Computed values

We ran r2SCAN on Ba(NO2)2·H2O (P65, #170) and found that its H–O nearest-neighbor distance is 0.97 Å, its N–O nearest-neighbor distance is 1.25 Å and its Ba–O nearest-neighbor distance is 2.77 Å.

We ran WC on Sr2FeNbO6 (Fm-3m, #225) and found that its magnetization M is 0.15 μ_B/atom.

When Nb5Cr4Al (P4/mmm, #123) is calculated with r2SCAN, the Nb–Cr nearest-neighbor distance is 2.62 Å and the Nb–Al nearest-neighbor distance is 2.80 Å.

We ran r2SCAN+rVV10 with HSE06 band edges on a Pd(111)/LaScO3(100) stack and found that its n-type Schottky barrier is 3.11 eV.

When Ca19In8N7 (Fm-3m, #225) is calculated with r2SCAN, the pressure coefficient of the highest-frequency mode is 11.2 cm-1/GPa, the Grüneisen constant of the highest-frequency vibration is 1.14, the minimum of −∂ln ωi/∂ln V over modes with ωi ≥ 50 cm-1 is 0.53 and the incompressibility is 51 GPa.

When BiAsS (Pnma) is calculated with r2SCAN, the mean atomic volume is 25.6 Å3/atom.

We ran r2SCAN on Ag4AuGa3 (I4/mmm, #139) and found that its rigidity modulus is 13.7 GPa, its Young's modulus is 39.3 GPa, its Poisson's ratio ν is 0.43, its ρ is 10.3 g cm⁻³, its B is 94.2 GPa and its universal anisotropy factor AU is 2.9.

We ran HSE06 on an Al-on-As antisite defect in zincblende AlAs (F-43m, #216) and found that its emission bandwidth at 300 K for hole capture by a center of charge -1 is 0.33 eV.

We ran r2SCAN on Hf3Rh2PdGaAl2 (Amm2, #38) and found that its C_abs/V of a small sphere in water (400–700 nm) is 12 μm²/μm³ and its C_abs/V of a small sphere in water (700–1350 nm) is 4.4 μm²/μm³.

We ran r2SCAN on Ca2Pd4InAs3 (P-4m2, #115) and found that its theoretical band-gap energy is 0.00 eV.

We ran r2SCAN+rVV10 on YbPtBi (F-43m, #216) and found that its ρ is 12.9 g cm⁻³.

When Ca2Ag2Ga (Immm, #71) is calculated with r2SCAN, the mean Bader atomic volume of calcium is 15.5 Å^3, the mean Bader atomic volume of silver is 28.7 Å^3 and the mean Bader atomic volume of gallium is 29.6 Å^3.

When ScHfAu (C2/m, #12) is calculated with r2SCAN, the spectral width of the indefinite-permittivity range is 0.00 eV and the average imaginary part of the interband relative permittivity (800–2500 nm) is 37.

When K2CdP2O6 (C2/m, #12) is calculated with r2SCAN, the conduction-band effective mass is 0.60 m0.

We ran PBEsol+DMFT at 600 K with a fixed double counting, paramagnetic on NiCrTiS4 (Cm, #8) (double counting: fixed, bands: pbesol, kelvin: 600) and found that its PM-state E_gap (DMFT) is 0.0 eV, its DMFT long-time local moment along one axis in the paramagnetic state, maximum over sites is 2.99 Bohr magnetons and its largest equal-time local moment along one axis in DMFT is 3.26 Bohr magnetons.

We ran HSE06 on a defect pair of a missing O atom and a F-on-O substitution in quartz-type GeO2 and found that its E(-/+) - E_VBM is 4.13 eV and its E_CBM - E(-/+) is 1.33 eV.

We ran r2SCAN+U on K2CuCoF6 (P4/mmm) and found that its CIE 1976 lightness is 30, its CIELAB red-green coordinate a* is -15, its CIE b* is 6 and its C* (CIELAB color) is 16.

When cubic Pr2O3 is calculated with r2SCAN, the vibrational Helmholtz free energy at 50 K is 51 meV per atom, the vibrational Helmholtz free energy at 100 K is 49 meV per atom, the vibrational Helmholtz free energy at 200 K is 38 meV per atom, the vibrational Helmholtz free energy at 298 K is 17 meV per atom, the vibrational Helmholtz free energy at 600 K is -84 meV per atom and the vibrational Helmholtz free energy at 1000 K is -276 meV per atom.

When La2Sb2O7 (P1, #1) is calculated with r2SCAN, the La 5d PDOS per atom integrated over occupied states is 1.1, the lanthanum 5d band centre (filled states only, valence band top at zero) is -3.02 eV, the La 4f PDOS per atom integrated over occupied states is 0.2, the lanthanum 4f band centre (filled states only, valence band top at zero) is -2.01 eV, the Sb 5s PDOS per atom integrated over occupied states is 1.1 and the antimony 5s band centre (filled states only, valence band top at zero) is -7.06 eV.

We ran r2SCAN on La2Pd12Si7 (P-3) and found that its rigidity modulus is 56.8 GPa, its Young's modulus is 152 GPa, its Poisson's ratio ν is 0.34, its ρ is 8.57 g cm⁻³, its B is 154 GPa and its universal anisotropy factor AU is 0.39.

We ran r2SCAN+U on CaTaWO6 (P42nm, #102) (remark: without LO-TO splitting) and found that its highest Γ-point phonon frequency is 870 cm⁻¹.

When Ba6SrZr(BO3)6 (R-3, #148) is calculated with HSE06, the theoretical band-gap energy is 5.88 eV.

When Ca4RhAg (P4/mmm, #123) is calculated with r2SCAN, the density of states at the Fermi level is 0.37 per eV per atom.

When an Al-on-Nb substitution in NbAu2 (P6/mmm, #191) (1/9 substitution) is calculated with HSE06, the average DOS within approximately ±0.4 eV of the Fermi level is 0.354 states/eV per atom.

When NdCoSi2 (Cmcm) is calculated with r2SCAN, the Bader partial charge averaged over Nd sites is 1.52 e, the Bader partial charge averaged over Co sites is -0.82 e and the Bader partial charge averaged over Si sites is -0.35 e.

When MgZr5Ir6 (Immm) is calculated with r2SCAN, the Zr 4d PDOS per atom integrated over occupied states is 3.0, the barycentre of the filled part of the Zr 4d band referenced to the Fermi energy is -3.38 eV, the Ir 5d PDOS per atom integrated over occupied states is 8.0 and the barycentre of the filled part of the Ir 5d band referenced to the Fermi energy is -3.36 eV.

When HoRh2B2C (I4/mmm, #139) is calculated with PBEsol (remark: not the ground state), the mean atomic volume is 12.0 Å3/atom.

We ran r2SCAN on Sc3PTe (P21/m, #11) and found that its Vzz(P) is 1.81 ×10²¹ V/m², its P-site field-gradient asymmetry parameter is 0.34, its Vzz(Te) is 11.2 ×10²¹ V/m² and its Te-site field-gradient asymmetry parameter is 0.33.

We ran r2SCAN on NiAs-type MnSb and found that its Mn-projected spin moment magnitude from a calculation with spin-orbit coupling is 3.88 Bohr magnetons, its Sb-projected spin moment magnitude from a calculation with spin-orbit coupling is 0.17 Bohr magnetons and its net spin moment with SOC is 3.72 μB per formula unit.

When AcInF6 (Fm-3m) is calculated with r2SCAN, the mean atomic volume is 22.7 Å3/atom.

When SrTe2 (I4/mcm, #140) is calculated with r2SCAN+rVV10, the mean Sr on-site force constant is 61 N/m and the mean Te on-site force constant is 79 N/m.

When Sc2SnAs (R-3m, #166) is calculated with HSE06, the min. optical phonon freq. at Γ (imag. as negative) is 106.7 cm⁻¹.